First-principles data

Calculations on the zirconium gold zinc carbide Zr4AuZnC2 (P-6m2, hexagonal) with r2SCAN yield a zirconium 4d density of states at the Fermi energy per eV per zirconium atom of 0.80, a gold 5d density of states at the Fermi energy per eV per gold atom of 0.084, a zinc 3d density of states at the Fermi energy per eV per zinc atom of 0.011 and a carbon 2p density of states at the Fermi energy per eV per carbon atom of 0.14.